Calculated properties

[r²SCAN] TiCrP (space group #189): real part of the dielectric constant at a wavelength of 633 nm = 4.9, imaginary part of the relative permittivity at 633 nm = 32
[r²SCAN] Hf3CN2 (space group Immm): real part of the dielectric constant at a wavelength of 633 nm = -8.3, imaginary part of the relative permittivity at 633 nm = 2.5
[r²SCAN] La5RuSn3 (space group #193): real part of the dielectric constant at a wavelength of 633 nm = 3.5, imaginary part of the relative permittivity at 633 nm = 18
[r2SCAN+rVV10] Sr2GaBr (space group #11): real part of the dielectric constant at a wavelength of 633 nm = 2.9, imaginary part of the relative permittivity at 633 nm = 12
[r²SCAN] AgAu5 (space group #65): real part of the dielectric constant at a wavelength of 633 nm = -12, imaginary part of the relative permittivity at 633 nm = 1.7
[r²SCAN] CaNiGe3 (space group #107): real part of the dielectric constant at a wavelength of 633 nm = 6.0, imaginary part of the relative permittivity at 633 nm = 24
[r²SCAN] Ti2NbAlB8 (space group P6/mmm): real part of the dielectric constant at a wavelength of 633 nm = 0.19, imaginary part of the relative permittivity at 633 nm = 26
[r²SCAN] ScPdPt6 (space group #123): real part of the dielectric constant at a wavelength of 633 nm = -5.4, imaginary part of the relative permittivity at 633 nm = 26
[r²SCAN] Cu6AlSn (space group #25): real part of the dielectric constant at a wavelength of 633 nm = -6.7, imaginary part of the relative permittivity at 633 nm = 4.0
[r²SCAN] Ti2PdPt9 (space group P4/mmm): real part of the dielectric constant at a wavelength of 633 nm = -3.2, imaginary part of the relative permittivity at 633 nm = 40
[r²SCAN] TiVAl6 (space group #123): real part of the dielectric constant at a wavelength of 633 nm = 3.7, imaginary part of the relative permittivity at 633 nm = 21
[r²SCAN] YAgGa2Al (space group #119): real part of the dielectric constant at a wavelength of 633 nm = -0.40, imaginary part of the relative permittivity at 633 nm = 22
[r2SCAN+rVV10] Ba2SiAsP (space group Pmmn): real part of the dielectric constant at a wavelength of 633 nm = 5.1, imaginary part of the relative permittivity at 633 nm = 4.8
[r²SCAN] BaIn11Ga (space group #12): real part of the dielectric constant at a wavelength of 633 nm = -32, imaginary part of the relative permittivity at 633 nm = 23
[r2SCAN+rVV10] La6Rh2IrTe3 (space group #12): real part of the dielectric constant at a wavelength of 633 nm = 13, imaginary part of the relative permittivity at 633 nm = 7.1
[r²SCAN] Sr2IrAu3Sn4 (space group #115): real part of the dielectric constant at a wavelength of 633 nm = -7.7, imaginary part of the relative permittivity at 633 nm = 13
[r²SCAN] CrB-type calcium monosilicide (space group #63): real part of the dielectric constant at a wavelength of 633 nm = 13, imaginary part of the relative permittivity at 633 nm = 6.4
[r²SCAN] V8Os (space group I4/mmm): real part of the dielectric constant at a wavelength of 633 nm = 5.8, imaginary part of the relative permittivity at 633 nm = 27
[r²SCAN] YScPdAu (space group #216): real part of the dielectric constant at a wavelength of 633 nm = -5.5, imaginary part of the relative permittivity at 633 nm = 8.0
[r2SCAN+rVV10] BaAuSb (space group #194): real part of the dielectric constant at a wavelength of 633 nm = 16, imaginary part of the relative permittivity at 633 nm = 24
[r2SCAN+rVV10] Ca2Bi3 (space group #71): real part of the dielectric constant at a wavelength of 633 nm = 2.1, imaginary part of the relative permittivity at 633 nm = 18
[r²SCAN] Ti2Nb2In (space group #12): real part of the dielectric constant at a wavelength of 633 nm = 2.4, imaginary part of the relative permittivity at 633 nm = 26
[r²SCAN] LaPd7P2 (space group #139): real part of the dielectric constant at a wavelength of 633 nm = 6.9, imaginary part of the relative permittivity at 633 nm = 17
[r²SCAN] MnPt2Zn (space group #139): real part of the dielectric constant at a wavelength of 633 nm = 2.1, imaginary part of the relative permittivity at 633 nm = 28